With r2SCAN, we obtain for monoclinic Pt2Ni2V in C2/c a cell volume of 257.4 Å³ and a number of formula units Z of 4. Calculations on hexagonal MoWTaP3 in P-6 with LDA yield a cell volume (Z = 1) of 86.25 Å³. Calculations on monoclinic Al5Cu2NiCo2 in Cm with PBEsol yield a cell volume (Z = 2) of 258.1 Å³ and a volume per atom of 12.90 Å³. Calculations on orthorhombic InK3Br2Cl2 in Cmmm with r²SCAN+rVV10 yield a cell volume (Z = 2) of 529.3 Å³. Calculations on Pt6Cu5Sb in Immm with r2SCAN yield a cell volume of 339.7 Å³ and a number of atoms in the cell of 24. With r2SCAN, we obtain for Sm2US5 in Pnma a cell volume (Z = 4) of 714.2 Å³. With r²SCAN+rVV10, we obtain for rhombohedral Pb2TeSe in R-3m a cell volume (hexagonal axes) of 377.4 Å³ and a number of atoms in the cell of 12. Calculations on hexagonal InAg2 in P6_3/mmc with PBEsol yield a cell volume of 110.6 Å³ and a number of atoms in the cell of 6. Calculations on orthorhombic GdFe(CN)6·4H2O in Cmcm with r²SCAN+rVV10 yield a cell volume (Z = 4) of 1250 Å³ and a volume per atom of 12.02 Å³. With HSE06+D3(BJ), we obtain for monoclinic AgGeSeS2 in C2/m a cell volume of 439.8 Å³ and a number of atoms in the cell of 20. With r2SCAN, we obtain for rhombohedral InPd in R-3m a cell volume (hexagonal axes) of 109.1 Å³ and a number of atoms in the cell of 6. With r2SCAN, we obtain for monoclinic HfScLa2P4 in P2/m a cell volume of 180.2 Å³ and a number of formula units Z of 1. Calculations on Mg2HgZnS4 in R3m with r2SCAN yield a cell volume (hexagonal axes) of 543.2 Å³ and a number of formula units Z of 3. Calculations on orthorhombic GaPt2Y in Pnma with PBE yield a cell volume (Z = 4) of 296.8 Å³. With PBEsol, we obtain for ScAgSn in Amm2 a cell volume of 121.7 Å³ and a number of formula units Z of 2. With PBEsol, we obtain for LaAg2 in Imma a cell volume of 279.1 Å³ and a number of atoms in the cell of 12. With PET-OMat-S (machine-learned potential), we obtain for BaSr2CaSe2S2 in P2/m a cell volume of 240.9 Å³, a number of formula units Z of 1 and a volume per atom of 30.12 Å³. Calculations on orthorhombic NiNb5 in Cmmm with HSE06 yield a cell volume of 199.1 Å³ and a number of formula units Z of 2. Calculations on In2Se3 in Fddd with r²SCAN+rVV10 yield a cell volume (80 atoms) of 2077 Å³ and a volume per atom of 25.96 Å³. Calculations on monoclinic C10H8I2N2Zn in C2/c with r²SCAN+rVV10 yield a cell volume (Z = 4) of 1271 Å³. Calculations on hexagonal aluminum diboride (AlB2) in P6/mmm with PBE yield a cell volume (Z = 1) of 25.77 Å³. Calculations on orthorhombic AgLiF2 in Pmn2_1 with PBE+D3 yield a cell volume (8 atoms) of 107.0 Å³. With PBEsol, we obtain for TiNbCN in Pmma a cell volume of 81.65 Å³ and a number of atoms in the cell of 8. With HSE06, we obtain for Si4C3Ge in Pmm2 a cell volume of 98.49 Å³ and a number of formula units Z of 1. Calculations on Lu3Co11B4 in P6/mmm with r2SCAN yield a cell volume (Z = 1) of 206.6 Å³. With r²SCAN+rVV10, we obtain for orthorhombic SnCdGeSb2 in Imma a cell volume of 641.4 Å³ and a number of formula units Z of 4. Calculations on rhombohedral CdPb4STe4 in R-3m with HSE06 yield a cell volume (hexagonal axes) of 944.4 Å³ and a number of formula units Z of 3. Calculations on orthorhombic NaSi3As3 in Pbam with r²SCAN+rVV10 yield a cell volume of 646.8 Å³ and a number of formula units Z of 4. With PBE0, we obtain for triclinic Zr7WP16O56 in P-1 a cell volume (Z = 1) of 1192 Å³. With SevenNet-l3i5 (machine-learned potential), we obtain for LaSeCl in Pnma a cell volume (12 atoms) of 306.8 Å³ and a volume per atom of 25.56 Å³. Calculations on monoclinic Zr4I5Br3 in Cm with HSEsol yield a cell volume of 727.2 Å³ and a number of formula units Z of 2. Calculations on monoclinic InMg2SbN4 in Pc with r2SCAN yield a cell volume of 223.4 Å³ and a number of atoms in the cell of 16.